* Ca2Ga2O2Se3 (P-3m1), at 300 K: r2SCAN+rVV10 median velocity of phonons carrying heat along the best-conducting direction 2.0 km s⁻¹, median phonon lifetime (heat-carrying modes, κ_max direction) 21 ps
* SrCaZnP2 (Cmc21), at 300 K: r²SCAN median speed of heat-carrying phonons along the lowest-κ direction 1.8 km s⁻¹, median τph (heat carriers, lowest-κ direction) 11 ps
* AgCrTeF2 (P4/mmm), at 300 K: r²SCAN median velocity of phonons carrying heat along the best-conducting direction 2.9 km s⁻¹, median phonon lifetime (heat-carrying modes, κ_max direction) 2.3 ps
* CeCrS3 (Pnma), at 600 K: r²SCAN median speed of heat-carrying phonons along the lowest-κ direction 1.9 km s⁻¹, median τph (heat carriers, lowest-κ direction) 7.0 ps
* Li2ZrN2 (P-3m1), at 300 K: r²SCAN median velocity of phonons carrying heat along the best-conducting direction 4.0 km s⁻¹, median phonon lifetime (heat-carrying modes, κ_max direction) 5.8 ps
* cubic tristrontium diphosphide (Sr₃P₂) (Ia-3), at 300 K: r2SCAN+rVV10 median vg of heat-carrying phonons 2.0 km s⁻¹
* monoclinic Mn1 O4 Pd1 (C2/m), at 600 K: r2SCAN+U+rVV10 median velocity of phonons carrying heat along the best-conducting direction 3.8 km s⁻¹, median phonon lifetime (heat-carrying modes, κ_max direction) 8.6 ps
* rhombohedral As2 Ba1 O8 Zn2 (R-3), at 300 K: r²SCAN median velocity of phonons carrying heat along the best-conducting direction 1.9 km s⁻¹, median phonon lifetime (heat-carrying modes, κ_max direction) 6.0 ps
* trigonal Mo2 Se3 Te1 (P3m1), at 300 K: r2SCAN+rVV10 median speed of heat-carrying phonons along the lowest-κ direction 1.4 km s⁻¹, median τph (heat carriers, lowest-κ direction) 110 ps
* monoclinic As1 Ga3 Se3 (Cm), at 600 K: r2SCAN+rVV10 median velocity of phonons carrying heat along the best-conducting direction 1.6 km s⁻¹, median phonon lifetime (heat-carrying modes, κ_max direction) 9.8 ps
* RbZn2(HPO4)(PO4) (P-1), at 300 K: r²SCAN median vg of heat-carrying phonons 2.0 km s⁻¹
* rhombohedral lithium niobite (LiNbO₂) (R3m), at 300 K: r²SCAN median velocity of phonons carrying heat along the best-conducting direction 4.4 km s⁻¹, median phonon lifetime (heat-carrying modes, κ_max direction) 4.7 ps